{"formula": "Sn1 Zn1", "sg": "Pm3̄m, no. 221", "xc": "vdW-DF3-opt2", "unit-cell volume (2 atoms) [Å³]": 43.38, "volume per atom [Å³]": 21.69}
{"formula": "O8 W2 Zr1", "sg": "C2/m, no. 12", "xc": "rVV10", "remark": "doubtful", "cell volume V (Z = 2) [Å³]": 353.6, "volume per atom [Å³]": 16.07}
{"formula": "Cu5FeSc2Ga3AlO13", "sg": "P3m1", "xc": "r²SCAN+U", "conventional cell volume [Å³]": 284.2, "number of atoms in the cell": 25}
{"formula": "Cl6 Ge1 K1 Li1", "sg": "F4̄3m, no. 216", "xc": "vdW-DF", "unit cell volume [Å³]": 935.2, "number of formula units Z": 4}